Computed values

GGA-PBE predicts that Ga₂TeS₂ (P1) has a cell volume (Z = 2) of 270.1 Å³ and a volume per atom of 27.01 Å³.
GGA-PBEsol predicts that B3As2N (Cmc21) has a unit cell volume (24 atoms) of 253.8 Å³.
r²SCAN gives polonium(IV) oxide (Fm3̄m) a conventional cell volume (12 atoms) of 162.1 Å³.
r²SCAN+rVV10 gives wurtz-stannite Ag₂HgGeS₄ (Pmn2₁) a cell volume (Z = 2) of 363.7 Å³.
r²SCAN gives TaVN (P3m1) a cell volume of 35.92 Å³ and a number of formula units Z of 1.
r²SCAN0 gives CsClO3 (R3m) a conventional cell volume (hexagonal axes) of 290.7 Å³ and a number of formula units Z of 3.
PET-MAD-S 1.6 (machine-learned potential) gives W₂P₃ (P6̄m2) a volume of the unit cell of 77.85 Å³ and a number of formula units Z of 1.
r²SCAN predicts that CaSn(CO₃)₂ (P2₁/c) has a volume of the unit cell (Z = 4) of 505.6 Å³.
PET-OMat-S (machine-learned potential) gives CeGd₂In₃ (P4/mmm) a unit-cell volume of 165.0 Å³ and a number of atoms in the cell of 6.
SevenNet-0 (machine-learned potential) predicts that face-centered cubic wolfram has a unit cell volume of 66.13 Å³ and a number of atoms in the cell of 4.
GGA-PBEsol predicts that NbWSi₄ (P1̄) has a unit cell volume of 83.35 Å³, a number of atoms in the cell of 6 and a volume per atom of 13.89 Å³.
optB86b-vdW predicts that PaTe3 (P21/m) has a unit cell volume of 253.4 Å³, a number of atoms in the cell of 8 and a volume per atom of 31.68 Å³.
r²SCAN predicts that Mg₂RuZn (Fm3̄m) has a unit cell volume (16 atoms) of 247.8 Å³ and a volume per atom of 15.49 Å³.
r²SCAN predicts that AgAu₅Cu (Imm2) has a unit cell volume (Z = 2) of 234.1 Å³.
HSE gives Hf₃Te₂Se (R32) a unit cell volume (hexagonal axes, Z = 3) of 389.8 Å³.
GGA-PBEsol predicts that Ge3NbO8 (P-4m2) has a volume of the conventional unit cell (12 atoms) of 121.7 Å³.
PET-OMAD-S (machine-learned potential) predicts that In4AlN5 (I-4m2) has a cell volume (20 atoms) of 287.6 Å³.
r²SCAN gives lutetium molybdate (Pbcn) a cell volume (68 atoms) of 1356 Å³.
MACE-MPA-0 (machine-learned potential) gives Sr₂FeTaO₆ (P2₁/c) (remark: not the ground state) a cell volume of 260.2 Å³ and a number of atoms in the cell of 20.
PET-OMat-S (machine-learned potential) predicts that CaAs2 (P21/m) has a unit cell volume (6 atoms) of 139.5 Å³ and a volume per atom of 23.25 Å³.
AM05 gives SrCaAl₄O₈ (Pm) a unit-cell volume of 150.9 Å³ and a number of formula units Z of 1.
r²SCAN+rVV10 gives TlLaCd₃Se₅ (R3m) a cell volume V (hexagonal axes) of 892.5 Å³, a number of atoms in the cell of 30 and a volume per atom of 29.75 Å³.
HSE gives AlCu (P2₁/m) a cell volume V (Z = 2) of 54.64 Å³ and a volume per atom of 13.66 Å³.
PET-MAD-S 1.6 (machine-learned potential) predicts that Ra₂LaMoO₆ (Fm3̄m) has a unit cell volume of 657.5 Å³ and a number of formula units Z of 4.